Simulation summary

NaGe₂N₃ (space group Cmc2₁, No. 36) | diffusion Monte Carlo on cohesion (with LDA's fixed nodes) | cohesive energy E_coh from diffusion quantum Monte Carlo 4.29 eV/atom
orthorhombic perovskite scandium orthoaluminate | diffusion Monte Carlo on cohesion (with LDA's fixed nodes) | cohesive energy E_coh from diffusion quantum Monte Carlo 6.70 eV/atom
Be₁₃Si₂P₆ (space group I-43m, No. 217) | diffusion Monte Carlo on cohesion (with LDA's fixed nodes) | cohesive energy E_coh from diffusion quantum Monte Carlo 3.57 eV/atom